Calculated properties

formula  space group  case  functional  result
La2NiRhO6  P21/c  -  r²SCAN+U  D$_{calc}$ 7.24 g/cm^3; energy relative to competing phases -26 meV atom⁻¹
radium nickel iridium oxide (Ra$_{2}$NiIrO$_{6}$)  Fm$\bar{3}$m  -  DFT (r2SCAN)  calculated smallest direct gap 0.69 eV
La$_{2}$O$_{2}$Br  R$\bar{3}$m  -  r²SCAN+rVV10  D$_{calc}$ 5.42 g/cm^3; energy relative to competing phases 118 meV atom⁻¹; E$_{coh}$ 6.26 eV per atom
rocksalt NaCl(110) slab  -  6.0 Å slab  DFT-PBE  avg. NN distance r$_{NN}$ 2.784 Å; film thickness measured between the outermost atomic centers 3.997 Å; min. internuclear distance 2.736 Å